Q: What does r²SCAN give for ABW-type RbAlSiO4 (at 300 K)?
A: The isochoric heat capacity is 1.84 MJ/(m³ K).